{"compound": "Na2PuCdSb2", "space_group": "Pmc2_1", "method": "r2SCAN+rVV10", "unit cell volume (Z = 2) [Å³]": 329.5}